Simulation summary

AuTaS2 (P63/mmc) was studied in r2SCAN, where its imaginary part of the interband dielectric function at 0.5 eV equals 0.00, its imaginary part of the interband dielectric function at 0.75 eV equals 1.5, its imaginary part of the interband dielectric function at 1 eV equals 7.7, its imaginary part of the interband dielectric function at 1.25 eV equals 9.6, its imaginary part of the interband dielectric function at 1.5 eV equals 9.1 and its imaginary part of the interband dielectric function at 2 eV equals 13.
the Mg-Hf-Pd-Ga compound MgHfPd2Ga2 (P-3m1, #164) was studied in r2SCAN, where its imaginary part of the interband dielectric function at 3 eV equals 11 and its imaginary part of the interband dielectric function at 5 eV equals 7.6.
Ba4RhI4 (barium rhodium iodide) (C2/m, #12) was studied in r2SCAN+rVV10, where its imaginary part of the interband dielectric function at 3 eV equals 3.9 and its imaginary part of the interband dielectric function at 5 eV equals 3.0.
Within r2SCAN, the La-Rh-Zn compound LaRhZn (Pnma, #62) is found to have an imaginary part of the interband dielectric function at 0.5 eV of 78, an imaginary part of the interband dielectric function at 0.75 eV of 45, an imaginary part of the interband dielectric function at 1 eV of 33, an imaginary part of the interband dielectric function at 1.25 eV of 27, an imaginary part of the interband dielectric function at 1.5 eV of 24 and an imaginary part of the interband dielectric function at 2 eV of 22.
Rh2AlSi (Cmcm) was studied in r2SCAN, where its imaginary part of the interband dielectric function at 0.5 eV equals 33, its imaginary part of the interband dielectric function at 0.75 eV equals 25, its imaginary part of the interband dielectric function at 1 eV equals 22, its imaginary part of the interband dielectric function at 1.25 eV equals 16, its imaginary part of the interband dielectric function at 1.5 eV equals 13 and its imaginary part of the interband dielectric function at 2 eV equals 10.
the Mg-In compound Mg4In3 (P63/m, #176) was studied in r2SCAN, where its imaginary part of the interband dielectric function at 0.5 eV equals 262, its imaginary part of the interband dielectric function at 0.75 eV equals 140, its imaginary part of the interband dielectric function at 1 eV equals 72, its imaginary part of the interband dielectric function at 1.25 eV equals 51, its imaginary part of the interband dielectric function at 1.5 eV equals 31 and its imaginary part of the interband dielectric function at 2 eV equals 14.
Within r2SCAN, the Ni-Au-Zn compound NiAu5Zn4 (P4/mmm, #123) is found to have an imaginary part of the interband dielectric function at 3 eV of 11 and an imaginary part of the interband dielectric function at 5 eV of 4.4.
Within r2SCAN, ScTiAl6 (P4/mmm) is found to have an imaginary part of the interband dielectric function at 3 eV of 18 and an imaginary part of the interband dielectric function at 5 eV of 14.